Computed values

Compound	Space group	Functional	Result
ZnCrO4	Cmcm	HSE06+D3	volume of the unit cell (Z = 4) 282.2 Å³; volume per atom 11.76 Å³
Pd4Ge4SeS3	P1	PET-OMat-S (machine-learned potential)	cell volume 216.0 Å³; number of formula units Z 1; volume per atom 18.00 Å³
Rh<sub>9</sub>Ga<sub>5</sub>	C2/m, No. 12	GGA-PBE	unit-cell volume 395.4 Å³; number of formula units Z 2; volume per atom 14.12 Å³
dicobalt boride	I4/mcm, No. 140	r²SCAN	volume of the unit cell (12 atoms) 103.2 Å³; volume per atom 8.600 Å³
Fe<sub>4</sub>B<sub>3</sub>C<sub>3</sub>O<sub>15</sub>	R3, No. 146	PBE+U	unit cell volume (hexagonal axes, Z = 3) 974.2 Å³; volume per atom 12.99 Å³
antimony phosphide	P-3m1, No. 164	rVV10	unit cell volume (4 atoms) 113.9 Å³
In<sub>2</sub>NAs	P-4m2, No. 115	MACE-MPA-0 (machine-learned potential)	volume of the unit cell (Z = 1) 87.29 Å³; volume per atom 21.82 Å³
Al5NP3As	R3m	GGA-PBEsol	volume of the unit cell (hexagonal axes, Z = 3) 562.8 Å³
CsNb6W3Si18N36	P-6m2	r²SCAN	conventional cell volume (64 atoms) 873.0 Å³
BaAgO<sub>4</sub>	P-1, No. 2	LDA	cell volume V (Z = 2) 177.2 Å³; volume per atom 14.76 Å³
BiCdSe<sub>2</sub>Br	Pnma, No. 62	r2SCAN+rVV10	cell volume V 541.2 Å³; number of formula units Z 4; volume per atom 27.06 Å³
RbSmGaH<sub>7</sub>	P2<sub>1</sub>/c, No. 14	r²SCAN	unit cell volume (Z = 4) 528.4 Å³; volume per atom 13.21 Å³